DFT results

| Compound | Symmetry | System | Method | Result |
|---|---|---|---|---|
| rhombohedral BaYTe2 | R-3m, #166 | - | r2SCAN+rVV10 | lowest principal plasma energy 3.54 eV; flat-surface solar absorptance 63 %; −ε′/ε″ (800 nm) 0.14 |
| tetragonal YSeS | P4/nmm, #129 | wavelength: 633, thickness: 10 | DFT-PBEsol | lowest principal plasma energy 1.12 eV; transparency bandwidth above the lowest plasmon energy 0.00 eV; 633 nm reflectivity 62 %; −ε′/ε″ (633 nm) 0.00; L* 70; a* (CIE 1976 L*a*b*) 17 |
| trigonal Pd3CuIn2 | P-3m1, #164 | wavelength: 633, thickness: 10 | DFT-PBEsol | lowest principal plasma energy 7.02 eV; plasma frequency anisotropy ωp,mid/ωp,max along the principal axes 1; 633 nm reflectivity 58 %; −ε′/ε″ (633 nm) 0.72; L* 77; a* (CIE 1976 L*a*b*) 2 |
| Na6Ga19N18 | P3m1 | - | DFT-r2SCAN | lowest principal plasma energy 0.00 eV; flat-surface solar absorptance 59 %; −ε′/ε″ (633 nm) 0.28; 633 nm reflectivity 25 %; T_vis (daylight, 10 nm thick film) 90 %; reflectance difference between polarizations at 633 nm 6 points |